Ba5OSe4 (space group Immm, No. 71) | r2SCAN | cell volume V (Z = 2) 669.6 Å³ | volume per atom 33.48 Å³
ordered In0.5Ga0.5S0.5Te0.25Se0.25 (space group Pm, No. 6) | PET-MAD-S 1.6 (machine-learned potential) (remark: doubtful: it relaxed to a cell whose proportions differ from the given one's by over 8%) | volume of the conventional unit cell 215.5 Å³ | number of atoms in the cell 8
Ta4Nb4Pd (space group I4/mmm, No. 139) | r2SCAN | volume of the unit cell 317.0 Å³ | number of formula units Z 2 | volume per atom 17.61 Å³
KLa2TaO6 (space group P21/c, No. 14) | PBE | volume of the conventional unit cell (Z = 2) 327.6 Å³ | volume per atom 16.38 Å³
PdS2O5 (space group C2/c) | rev-vdW-DF2 | unit cell volume (32 atoms) 464.3 Å³
Y2CuGa8 (space group P4/mmm, No. 123) | PET-OMat-S (machine-learned potential) | cell volume V 208.5 Å³ | number of atoms in the cell 11
lanthanum trialuminide (space group R-3m, No. 166) | optB86b-vdW | unit cell volume (hexagonal axes) 759.5 Å³ | number of formula units Z 9
MnPd4Sn (space group C2/m, No. 12) | r2SCAN | cell volume 188.5 Å³ | number of atoms in the cell 12
Pb2MgN6C6O6 (space group R-3, No. 148) | PBEsol (remark: doubtful: the cell isn't fully relaxed) | unit-cell volume (hexagonal axes) 676.1 Å³ | number of atoms in the cell 63 | volume per atom 10.73 Å³
V2Rh9Al (space group P4/mmm, No. 123) | r2SCAN | unit cell volume 162.4 Å³ | number of formula units Z 1 | volume per atom 13.53 Å³
ordered CdSnSb1.5P0.5 (space group C2, No. 5) | r2SCAN+rVV10 | unit-cell volume 509.3 Å³ | number of atoms in the cell 16
Pt5Al2O4 (space group R-3m, No. 166) | r2SCAN | unit cell volume (hexagonal axes) 394.3 Å³ | number of atoms in the cell 33